{"compound": "Hg3Ni2Zr", "space_group": "#191", "method": "DFT-PBEsol", "unit cell volume [Å³]": 107.8, "number of atoms in the cell": 6}
{"compound": "NbVPt8", "space_group": "Cmmm", "method": "SCAN+rVV10", "volume of the unit cell [Å³]": 294.2, "number of formula units Z": 2, "volume per atom [Å³]": 14.71}
{"compound": "InN8Sc7", "space_group": "#65", "method": "DFT-r2SCAN", "unit-cell volume [Å³]": 369.1, "number of formula units Z": 2}
{"compound": "Sc3Si2", "space_group": "#186", "method": "DFT-r2SCAN", "unit-cell volume [Å³]": 973.5, "number of atoms in the cell": 50, "volume per atom [Å³]": 19.47}
{"compound": "Al4Co3Ru", "space_group": "#123", "method": "DFT-r2SCAN", "unit-cell volume [Å³]": 94.40, "number of atoms in the cell": 8, "volume per atom [Å³]": 11.80}
{"compound": "MoP2", "space_group": "#36", "method": "r²SCAN+D3(BJ)", "volume of the unit cell [Å³]": 174.2, "number of atoms in the cell": 12}
{"compound": "Au2NiZn", "space_group": "#123", "method": "DFT-r2SCAN", "cell volume [Å³]": 58.64, "number of formula units Z": 1}
{"compound": "CaCo2Ge2", "space_group": "#139", "method": "DFT-PBEsol", "volume of the conventional unit cell [Å³]": 156.3, "number of formula units Z": 2}
{"compound": "Li5HfP3", "space_group": "C2/c", "method": "DFT-PBE", "unit cell volume (Z = 4) [Å³]": 640.7, "volume per atom [Å³]": 17.80}
{"compound": "SrNi4O8", "space_group": "R-3m", "method": "r²SCAN+U", "unit cell volume (hexagonal axes, Z = 3) [Å³]": 498.4}
{"compound": "Ge4MnO12Tm2", "space_group": "#67", "method": "r²SCAN+U", "unit cell volume [Å³]": 957.6, "number of atoms in the cell": 76}
{"compound": "PbS4Si", "space_group": "#82", "method": "DFT-HSE06", "volume of the unit cell (12 atoms) [Å³]": 322.8, "volume per atom [Å³]": 26.90}
{"compound": "Mg3O4Zn", "space_group": "#156", "method": "PET-MAD-S 1.6 (machine-learned potential)", "cell volume V [Å³]": 94.79, "number of atoms in the cell": 8}
{"compound": "BC2Sc2", "space_group": "#69", "method": "DFT-PBEsol", "volume of the conventional unit cell (Z = 4) [Å³]": 231.3}
{"compound": "rock-salt SnP", "space_group": "Fm-3m", "method": "PW91", "unit cell volume (8 atoms) [Å³]": 175.6, "volume per atom [Å³]": 21.95}
{"compound": "AgCl6CsHf", "space_group": "#163", "method": "r²SCAN+rVV10", "conventional cell volume (Z = 2) [Å³]": 604.1, "volume per atom [Å³]": 33.56}
{"compound": "InNbO4", "space_group": "#13", "method": "MACE-MPA-0 (machine-learned potential)", "unit cell volume [Å³]": 151.7, "number of atoms in the cell": 12, "volume per atom [Å³]": 12.64}
{"compound": "Mg4ZnO5", "space_group": "Immm", "method": "MACE-MPA-0 (machine-learned potential)", "volume of the unit cell [Å³]": 195.0, "number of formula units Z": 2}
{"compound": "Sc4SeS3Cl4", "space_group": "Fmm2", "method": "r²SCAN+D3(BJ)", "volume of the unit cell [Å³]": 1120, "number of atoms in the cell": 48}
{"compound": "CaGa2N4Si", "space_group": "#121", "method": "DFT-r2SCAN", "cell volume (Z = 2) [Å³]": 186.9, "volume per atom [Å³]": 11.68}
{"compound": "Al2GaIn2P5", "space_group": "#160", "method": "GFN1-xTB (tight binding)", "unit cell volume (hexagonal axes) [Å³]": 704.0, "number of formula units Z": 3, "volume per atom [Å³]": 23.47}
{"compound": "MoTa7", "space_group": "#166", "method": "DFT-r2SCAN", "unit cell volume (hexagonal axes, 24 atoms) [Å³]": 424.6, "volume per atom [Å³]": 17.69}
{"compound": "Cd2SeTe", "space_group": "#160", "method": "SevenNet-l3i5 (machine-learned potential)", "unit cell volume (hexagonal axes) [Å³]": 397.3, "number of atoms in the cell": 12}
{"compound": "AsNb8P7", "space_group": "#35", "method": "DFT-HSE06", "unit-cell volume [Å³]": 506.9, "number of formula units Z": 2, "volume per atom [Å³]": 15.84}
{"compound": "F4Sn", "space_group": "#139", "method": "PET-MAD-S 1.6+D3(BJ) (machine-learned potential)", "cell volume V [Å³]": 129.9, "number of atoms in the cell": 10}
{"compound": "SiSn", "space_group": "#95", "method": "PET-OMAD-S (machine-learned potential)", "conventional cell volume [Å³]": 213.3, "number of formula units Z": 4}
{"compound": "phase II Cl5P", "method": "r²SCAN+D4", "cell volume (Z = 4) [Å³]": 630.5}
{"compound": "Ga2RhRu", "space_group": "#123", "method": "DFT (LDA)", "conventional cell volume [Å³]": 52.36, "number of atoms in the cell": 4, "volume per atom [Å³]": 13.09}
{"compound": "Ga2In2STe3", "space_group": "#156", "method": "BEEF-vdW", "cell volume V [Å³]": 272.5, "number of formula units Z": 1}
{"compound": "KBr", "space_group": "Pm-3m", "method": "DFT-PBEsol", "unit cell volume (2 atoms) [Å³]": 60.81}
{"compound": "BRe3", "space_group": "#63", "method": "DFT-PBE", "unit-cell volume (16 atoms) [Å³]": 200.3}
{"compound": "Ag2Ba2Bi2PbTe4", "space_group": "#166", "method": "r²SCANh", "unit cell volume (hexagonal axes, Z = 3) [Å³]": 1209}